Calculated properties

Task: estimate the r2SCAN+rVV10 result for Co(111) (Fm-3m) on YGa2(0001) (P6/mmm).
Answer: work of separation per unit area 3.39 J m⁻², d_min (film–substrate) 2.55 angstrom and junction contact potential 0.94 eV

Task: estimate the r2SCAN+rVV10 result for a Cu(001)/B-type pentoxide-structured Ta2O5(100) stack (remark: this method failed a lab check: a work of adhesion's change between two substrates).
Answer: interface separation energy 0.99 J m⁻², work of adhesion (capped at twice the metal surface energy) 0.99 J m⁻² and contact angle 121 °

Q: What does r2SCAN+rVV10 give for P-3m1 PdTe2(0001) on R-3m Bi2Te3(0001) (remark: this method failed a lab check: work of separation)?
A: The work of separation per unit area is 0.28 J m⁻².

Q: What does r2SCAN+rVV10 give for Pn-3m Cu2O(110) on P21/c As2S3(010)?
A: The work of separation per unit area is 1.12 J m⁻² and the d_min (film–substrate) is 2.15 angstrom.

Q: What does r2SCAN+rVV10 give for Nb2AlC(0001) (P63/mmc) on SrSb2O6(10-11) (P-31m), fit 3 (remark: this method failed a lab check: work of separation)?
A: The work of separation per unit area is 3.83 J m⁻².

Q: What does r2SCAN+rVV10 give for R-3 ZnSnF6(11-20) on P42/mnm MgF2(100)?
A: The work of separation per unit area is 0.909 J m⁻², the d_min (film–substrate) is 1.97 angstrom and the interface dipole is 0.557 eV.

Task: estimate the r2SCAN+rVV10 result for ScSe(100) (Fm-3m) on Pd13Te3(100) (Fd-3m).
Answer: work of separation per unit area 2.32 J m⁻², d_min (film–substrate) 2.43 angstrom and junction contact potential -1.83 eV

Q: What does r2SCAN+rVV10 give for Co(0001) (P63/mmc) on ThNi2(0001) (P6/mmm), fit 2?
A: The work of separation per unit area is 4.04 J m⁻², the d_min (film–substrate) is 2.43 angstrom and the junction contact potential is 0.510 eV.